crystal  symmetry  system  theory  remark  result
niobium copper antimonide Nb₂CuSb₃  P4̄m2  -  r2SCAN  -  E above hull 60 meV per atom; cohesive energy per atom 4.28 eV atom⁻¹; D(E_F) 0.55 per eV per atom; unrenormalized Sommerfeld coefficient γ_0 7.74 mJ/(mol K²); mass density 8.58 g/cc; ΔH_f (incl. SOC) -0.217 eV atom⁻¹
Sr₂P₇Br  P2₁3  -  r2SCAN  -  entropy of lattice vibrations at 50 K 53 J/(mol K); entropy of lattice vibrations at 100 K 123 J/(mol K); entropy of lattice vibrations at 200 K 236 J/(mol K); entropy of lattice vibrations at 298 K 318 J/(mol K); entropy of lattice vibrations at 600 K 481 J/(mol K); entropy of lattice vibrations at 1000 K 605 J/(mol K)
Cr₂SiB₂  Cmmm  -  r2SCAN  -  E above hull 30 meV per atom; cohesive energy per atom 5.13 eV atom⁻¹; D(E_F) 0.29 per eV per atom; unrenormalized Sommerfeld coefficient γ_0 3.35 mJ/(mol K²); mass density 5.84 g/cc
intermetallic TaW₂Mo  P4mm  -  PBEsol+DMFT  -  γ_el 3.932 mJ/(mol K²)
intermetallic PdNi₅  P3̄m1  (101̄0) surface, film 4.4 angstroms in thickness  PBEsol+DMFT  -  γ_el 200.82 mJ/(mol K²)
C₁₂H₁₀Cl₂HgN₂O₄  P1̄  -  r2SCAN+rVV10  -  entropy of lattice vibrations at 100 K 161 J/(mol K); entropy of lattice vibrations at 200 K 307 J/(mol K); entropy of lattice vibrations at 298 K 422 J/(mol K); entropy of lattice vibrations at 600 K 713 J/(mol K); entropy of lattice vibrations at 1000 K 1004 J/(mol K)
Ba₃U₂O₄N₃  Immm  -  r2SCAN  -  E above hull 21 meV per atom; cohesive energy per atom 6.09 eV atom⁻¹; D(E_F) 0.91 per eV per atom; unrenormalized Sommerfeld coefficient γ_0 25.8 mJ/(mol K²); mass density 7.84 g/cc; ΔH_f (incl. SOC) -2.560 eV atom⁻¹
intermetallic Cr₅Rh  P4/mmm  (1 1 0) surface, film 8.0 angstroms in thickness  PBEsol+DMFT  -  γ_el 54.372 mJ/(mol K²)
amorphous Hf51Sc49 oxide  -  -  r2SCAN+rVV10  a learned potential made the glass  vibrational contribution to the entropy at room temperature 2.30 k_B per atom; zero-point energy 68.1 meV per atom
intermetallic Y₃Cu₂Sn₄  C2/m  -  r2SCAN  -  E above hull 43 meV per atom; cohesive energy per atom 4.31 eV atom⁻¹; D(E_F) 0.28 per eV per atom; unrenormalized Sommerfeld coefficient γ_0 5.94 mJ/(mol K²); mass density 6.92 g/cc; ΔH_f (incl. SOC) -0.625 eV atom⁻¹
magnesium molybdenum nitride MgMoN₂  P6₃/mmc  under 6 GPa  PBEsol  -  lowest optical-branch frequency at the BZ center (negative for an imaginary mode) 128.5 cm⁻¹; average linear CTE at room temperature 4.842 ×10⁻⁶ K⁻¹; linear thermal expansion coefficient perpendicular to the c axis at room temperature 4.595 ×10⁻⁶ K⁻¹; α_c at room temperature 5.335 ×10⁻⁶ K⁻¹; mean Gruneisen parameter ⟨γ⟩ (300 K) 1.430; isobaric heat capacity at room temperature 66.44 J/(mol K)
intermetallic Sc₆Mg₅Bi  Cmmm  -  r2SCAN  -  E above hull 34 meV per atom; cohesive energy per atom 3.08 eV atom⁻¹; D(E_F) 0.75 per eV per atom; unrenormalized Sommerfeld coefficient γ_0 21.2 mJ/(mol K²); mass density 3.58 g/cc; ΔH_f (incl. SOC) -0.151 eV atom⁻¹
titanium nitride Ti₄N₃  Pm3̄m  -  PBEsol, quasi-harmonic to first order, at constant pressure, with the electrons' part, if any  -  PBEsol specific heat at constant pressure at room temperature 140.7 J/(mol K)
NaGe₂VO₆  C2/c  -  r2SCAN+U  -  heat capacity at 50 K and constant volume 23 J/(mol K); heat capacity at 100 K and constant volume 74 J/(mol K); heat capacity at 200 K and constant volume 145 J/(mol K); heat capacity at 298 K and constant volume 183 J/(mol K); heat capacity at 600 K and constant volume 227 J/(mol K); heat capacity at 1000 K and constant volume 241 J/(mol K)
intermetallic Pd₃Pt₄  Immm  -  r2SCAN  -  E above hull 14 meV per atom; cohesive energy per atom 5.03 eV atom⁻¹; D(E_F) 1.52 per eV per atom; unrenormalized Sommerfeld coefficient γ_0 25.13 mJ/(mol K²); mass density 17.23 g/cc; ΔH_f (incl. SOC) -0.029 eV atom⁻¹
Ni2Pd4Zn  C2/m  -  r2SCAN  -  E above hull 75 meV per atom; cohesive energy per atom 4.02 eV atom⁻¹; D(E_F) 0.83 per eV per atom; unrenormalized Sommerfeld coefficient γ_0 13.65 mJ/(mol K²); mass density 10.63 g/cc